formula	symmetry	functional	remark	onset of direct absorption at 1 per μm [eV]	calculated onset above band gap [eV]	onset of direct absorption at 10 per μm [eV]	direct absorption at 589 nm [per μm]	efficiency of an ideal solar cell 0.5 μm thick by direct absorption [%]
C28H32MnN10O8	P-1	r2SCAN+rVV10 shifted to the HSE06 gap	-	5.23	1.54	6.30	0.00	0.1
Na3VO3S	R3c	r2SCAN shifted to the HSE06 gap	-	4.37	0.00	4.42	0.00	0.0
CsTlTeF6	P3	r2SCAN shifted to the HSE06 gap+SOC	-	5.37	0.17	5.63	0.00	0.0
C12H23PSe	P-1	r2SCAN+rVV10 shifted to the HSE06 gap	-	5.20	0.12	5.85	0.00	0.0
Sr2SeS	P4/mmm	r2SCAN+rVV10 shifted to the HSE06 gap	-	3.75	0.53	3.90	0.00	0.6
C11H19NO6	P-1	r2SCAN+rVV10 shifted to the HSE06 gap	-	6.48	0.02	7.90	0.00	0.0
KPb2LaCl8	Pmmm	r2SCAN+rVV10 shifted to the HSE06 gap	-	4.78	0.44	5.10	0.00	0.0
C10H8Br2CdI2N2	P21/c	r2SCAN+rVV10 shifted to the HSE06 gap	-	4.16	0.51	4.81	0.00	0.0
Cs2HfCl2F4	C2/m	r2SCAN+rVV10 shifted to the HSE06 gap	-	7.37	0.05	7.49	0.00	0.0
Tl3UF7	Cm	r2SCAN+U shifted to the HSE06 gap	-	4.48	1.21	6.00	0.00	0.3
C14H12BBrF4O2	P-1	r2SCAN+rVV10 shifted to the HSE06 gap	-	4.81	0.06	4.85	0.00	0.0
TbOCl	P4/nmm	r2SCAN shifted to the HSE06 gap	4f levels left out	7.02	0.60	7.26	0.00	0.0